## Rb2UIBr5 in Cm
r2SCAN+U results
N<sub>V</sub> (300 K): 2.3e+20 cm⁻³
energy separation to the next valence band of the same spin: 0.00 eV
depth of the opposite-spin valence-band top below the VBM: 0.58 eV

## InAm2SbO7 in Imma
r2SCAN results
N<sub>V</sub> (300 K): 8.4e+19 cm⁻³
energy separation to the next valence band of the same spin: 0.04 eV
depth of the opposite-spin valence-band top below the VBM: 2.00 eV

## monoclinic As2 Mn3 O8 in P2<sub>1</sub>/c
r2SCAN+U results
N<sub>V</sub> (300 K): 3.3e+20 cm⁻³
energy separation to the next valence band of the same spin: 0.00 eV
depth of the opposite-spin valence-band top below the VBM: 0.40 eV

## rhombohedral Br6 Ga1 In2 Np1 in R3
r2SCAN+rVV10 results
N<sub>V</sub> (300 K): 6.5e+20 cm⁻³
energy separation to the next valence band of the same spin: 0.08 eV
depth of the opposite-spin valence-band top below the VBM: 0.79 eV

## orthorhombic Am1 O3 Pu1 in Pnma
r2SCAN results
N<sub>V</sub> (300 K): 8.9e+20 cm⁻³
energy separation to the next valence band of the same spin: 0.00 eV

## Pb2VOF6 in C2/c
r2SCAN+U results
N<sub>V</sub> (300 K): 5.4e+20 cm⁻³
energy separation to the next valence band of the same spin: 0.00 eV
depth of the opposite-spin valence-band top below the VBM: 1.63 eV

## EuVO4 in I41/a
r2SCAN results
N<sub>V</sub> (300 K): 2.7e+20 cm⁻³
energy separation to the next valence band of the same spin: 0.00 eV
depth of the opposite-spin valence-band top below the VBM: 0.16 eV

## tetragonal F8 Pb2 U1 in I4/mmm
r2SCAN+U results
N<sub>V</sub> (300 K): 1e+20 cm⁻³
energy separation to the next valence band of the same spin: 0.07 eV
depth of the opposite-spin valence-band top below the VBM: 2.13 eV

## monoclinic Cl7 Ir1 Na3 in Cm
r2SCAN+rVV10 results
N<sub>V</sub> (300 K): 8.1e+19 cm⁻³
energy separation to the next valence band of the same spin: 0.02 eV

## orthorhombic CuTa<sub>2</sub>O<sub>6</sub> in Pmmm
r2SCAN results
N<sub>V</sub> (300 K): 1.2e+20 cm⁻³
energy separation to the next valence band of the same spin: 0.04 eV
depth of the opposite-spin valence-band top below the VBM: 0.06 eV

## trigonal O6 Sr1 U1 V1 in P312
r2SCAN+U results
N<sub>V</sub> (300 K): 5.9e+20 cm⁻³
energy separation to the next valence band of the same spin: 1.34 eV
depth of the opposite-spin valence-band top below the VBM: 1.44 eV

## tetragonal Ce2 I1 La1 O4 in P4/mmm
r2SCAN+U results
N<sub>V</sub> (300 K): 1.6e+20 cm⁻³
energy separation to the next valence band of the same spin: 0.08 eV
depth of the opposite-spin valence-band top below the VBM: 2.75 eV